At the DFT (r2SCAN) level, the (01-18) surface of Hf4C3N (R-3m) (remark: on (01−18), next to C and Hf) shows a barrier to splitting adsorbed H2 in r2SCAN of 0.49 eV, a barrier to splitting gaseous H2 in r2SCAN of 0.32 eV, an energy of H2's fragments side by side in r2SCAN of -0.10 eV and a transition-state energy for splitting H2 in r2SCAN of 0.32 eV.